SbGa4As5 (space group R3m) by PET-OMat-S (machine-learned potential) → conventional cell volume (hexagonal axes) 775.8 Å³, number of formula units Z 3
La2ZnSi (space group P4/mmm) by SevenNet-0 (machine-learned potential) → conventional cell volume 103.7 Å³, number of atoms in the cell 4
Mg3 Mo1 N4 (space group Pmn2$_1$) by r2SCAN meta-GGA → conventional cell volume 204.0 Å³, number of atoms in the cell 16, volume per atom 12.75 Å³
alpha-GeSe (space group Pnma) by vdW-DF-cx → conventional cell volume 179.5 Å³, number of formula units Z 4
Al1 Pt7 (space group Fm$\bar{3}$m) by PET-MAD-S 1.6 (machine-learned potential) → conventional cell volume 482.6 Å³, number of atoms in the cell 32, volume per atom 15.08 Å³
RhAsSe (space group P213) by PET-OMAD-S (machine-learned potential) → conventional cell volume 207.7 Å³, number of formula units Z 4
Al2 Co2 Ti1 (space group I4mm) by PET-OMAD-S (machine-learned potential) → conventional cell volume (Z = 2) 124.4 Å³, volume per atom 12.44 Å³
Rb2BiCl4 (space group I4/mcm) by r2SCAN meta-GGA → conventional cell volume (Z = 4) 965.2 Å³
Ag1 Al1 Cs2 F6 (space group Fm$\bar{3}$m) by DFT (PBE) → conventional cell volume 688.1 Å³, number of atoms in the cell 40
K6 O6 Pa1 (space group R$\bar{3}$) by r2SCAN meta-GGA → conventional cell volume (hexagonal axes, Z = 3) 755.4 Å³
Au2 Sr1 Zr1 (space group P4/mmm) by HSE06 hybrid DFT → conventional cell volume (4 atoms) 94.58 Å³, volume per atom 23.65 Å³
BaPd3Sn2 (space group P6mm) by r2SCAN meta-GGA → conventional cell volume (Z = 1) 135.5 Å³
As1 Cl1 S5 (space group P1) by r²SCAN+rVV10 → conventional cell volume 181.2 Å³, number of atoms in the cell 7
Ba1 Cu1 Nd2 O5 (space group P4/mbm) by r²SCANh → conventional cell volume 261.5 Å³, number of formula units Z 2
Ga3 Zr1 (space group I4/mmm) by DFT (PBE) → conventional cell volume (Z = 2) 140.7 Å³
Ag1 Cs2 F6 Sb1 (space group Fm$\bar{3}$m) by PET-OMAD-S (machine-learned potential) → conventional cell volume 782.2 Å³, number of formula units Z 4
3C-SiC (space group F-43m) by HSE06 hybrid DFT → conventional cell volume (Z = 4) 82.26 Å³, volume per atom 10.28 Å³
PbCdTe2 (space group P4/mmm) by PET-MAD-S 1.6 (machine-learned potential) → conventional cell volume (4 atoms) 127.1 Å³
delafossite CuAlO$_2$ (space group R$\bar{3}$m) by DFT (PBE) → conventional cell volume (hexagonal axes, Z = 3) 123.4 Å³
Ni5 O16 P4 (space group P$\bar{1}$) by r2SCAN meta-GGA → conventional cell volume 265.0 Å³, number of atoms in the cell 25, volume per atom 10.60 Å³
Mo1 Se6 Sn3 Te2 (space group Pm) by rev-vdW-DF2 → conventional cell volume (12 atoms) 314.0 Å³
Cl2 Hf1 S2 (space group C2/m) by r²SCAN+rVV10 → conventional cell volume 458.4 Å³, number of atoms in the cell 20
Ru1 Si2 Ta2 (space group P4/mbm) by r2SCAN meta-GGA → conventional cell volume 149.4 Å³, number of atoms in the cell 10
As2 Ga3 Sb1 (space group Imm2) by SevenNet-l3i5 (machine-learned potential) → conventional cell volume (12 atoms) 307.5 Å³, volume per atom 25.62 Å³
scheelite SrWO$_4$ (space group I4$_1$/a) by DFT (PBE) → conventional cell volume 366.2 Å³, number of atoms in the cell 24
C14H24Ge2 (space group C2/m) by r²SCAN+D3(BJ) (remark: doubtful: the cell isn't fully relaxed) → conventional cell volume 782.2 Å³, number of atoms in the cell 80
Mg2CdZnSe4 (space group P3m1) by HSE06 hybrid DFT → conventional cell volume 209.7 Å³, number of formula units Z 1, volume per atom 26.22 Å³
Ag1 In3 La2 (space group P3m1) by HSE06 hybrid DFT → conventional cell volume (Z = 1) 167.0 Å³, volume per atom 27.84 Å³
MnFeF6 (space group R-3) by MACE-MPA-0 (machine-learned potential) (remark: not the ground state) → conventional cell volume (hexagonal axes) 364.8 Å³, number of atoms in the cell 24
B1 Cu5 Pd4 (space group C2/m) by r2SCAN meta-GGA → conventional cell volume 254.2 Å³, number of atoms in the cell 20
La2Mg2Sb3 (space group C2/m) by r²SCAN+rVV10 → conventional cell volume (Z = 4) 829.1 Å³
Ir3 V1 (space group Pm$\bar{3}$m) by DFT-LDA → conventional cell volume 53.46 Å³, number of atoms in the cell 4